crystal & space group & system & theory & result \\
\hline
YInSnCl6 & P312 & - & DFT-HSE06 & calculated band gap 4.02 eV \\
SrCaLa2Ag2Te6 & Pm & - & PET-OMat-S+D3(BJ) (machine-learned potential) & energy of formation -1.25 eV/atom \\
Sr2YGaTe5 & Cmc21 & (100) surface, ending in Sr2YGaTe5 over Sr2YGaTe5 & r2SCAN+rVV10 & surface energy 0.78 J/m2 \\
AlSiSe3 & P-31m & - & derived from diffusion Monte Carlo on cohesion (with LDA's fixed nodes) and from the RPA on formation and cohesion (on r2SCAN's orbitals) & shortfall of the RPA's cohesive energy 0.21 eV per atom \\
La3Ga4Ge4 & Immm & - & DFT-r2SCAN & electrons per atom (filled shells, La 5d) 2.1; band centre from the Fermi level (filled shells, La 5d) -2.33 eV; electrons per atom (filled shells, La 4f) 0.2; band centre from the Fermi level (filled shells, La 4f) -1.49 eV; electrons per atom (filled shells, Ga 4s) 1.1; band centre from the Fermi level (filled shells, Ga 4s) -6.58 eV \\
AgTaF6 & R-3 & - & DFT-HSE06 & calculated least direct gap 5.57 eV; calculated band gap with spin-orbit coupling 5.26 eV; calculated least direct gap with spin-orbit coupling 5.36 eV \\
In8GaSn6 & R-3 & - & DFT-r2SCAN & states at the Fermi level per eV per atom of its element (In 5s) 0.14; states at the Fermi level per eV per atom of its element (In 5p) 0.25; states at the Fermi level per eV per atom of its element (Ga 4s) 0.15; states at the Fermi level per eV per atom of its element (Ga 4p) 0.18; states at the Fermi level per eV per atom of its element (Sn 5s) 0.066; states at the Fermi level per eV per atom of its element (Sn 5p) 0.33 \\
Na2Cu2Si4O11 & P-1 & at 600 K & DFT-r2SCAN & cubic forces at classical thermal displacements percent of harmonic 20; four phonon percent of heat carrying phonons scattering 32; tunnelling percent of conductivity 45 \\